BaGeTeO6 in P312; r2SCAN (remark: signs depend on the cell's orientation); piezoelectric strain coefficient (d14) -2.6 pC/N; piezoelectric strain coefficient (d22) -1.0 pC/N
CdAlSbSe in R3m; r²SCAN+rVV10 and r²SCAN (remark: signs depend on the cell's orientation); piezoelectric strain coefficient (d15) 1.6 pC/N; piezoelectric strain coefficient (d22) 0.3 pC/N; piezoelectric strain coefficient (d31) 0.0 pC/N; piezoelectric strain coefficient (d33) -2.5 pC/N
LiNbO3-type FeScO3; r²SCAN+U and HSE06 (remark: signs depend on the cell's orientation); piezoelectric strain coefficient (d15) -5.5 pC/N; piezoelectric strain coefficient (d22) -0.9 pC/N; piezoelectric strain coefficient (d31) 0.2 pC/N; piezoelectric strain coefficient (d33) -5.2 pC/N
BaNbO2N in P4mm; r2SCAN (remark: signs depend on the cell's orientation); piezoelectric strain coefficient (d15) -26.9 pC/N; piezoelectric strain coefficient (d31) 11.7 pC/N; piezoelectric strain coefficient (d33) -62.2 pC/N
SrAg2SnSeS3 in P1; r²SCAN+rVV10 and r²SCAN (remark: signs depend on the cell's orientation); piezoelectric strain coefficient (d31) 2.0 pC/N; piezoelectric strain coefficient (d32) 3.9 pC/N; piezoelectric strain coefficient (d33) -6.9 pC/N; piezoelectric strain coefficient (d34) -1.9 pC/N; piezoelectric strain coefficient (d35) 10.6 pC/N; piezoelectric strain coefficient (d36) 12.5 pC/N
Tl4CdV5O15Cl in P4; r2SCAN (remark: signs depend on the cell's orientation); piezoelectric strain coefficient (d14) -5.9 pC/N; piezoelectric strain coefficient (d15) -15.4 pC/N; piezoelectric strain coefficient (d31) 2.9 pC/N; piezoelectric strain coefficient (d33) -27.0 pC/N
Be2Ge2AsP3 in C2; r2SCAN (remark: signs depend on the cell's orientation); piezoelectric strain coefficient (d34) 1.3 pC/N; piezoelectric strain coefficient (d36) 1.1 pC/N
BaLaMnNbO6 in P1; r²SCAN+U and HSE06 (remark: signs depend on the cell's orientation); piezoelectric strain coefficient (d11) 0.7 pC/N; piezoelectric strain coefficient (d12) -1.8 pC/N; piezoelectric strain coefficient (d13) 1.6 pC/N; piezoelectric strain coefficient (d14) 0.2 pC/N; piezoelectric strain coefficient (d15) -4.6 pC/N; piezoelectric strain coefficient (d16) -3.6 pC/N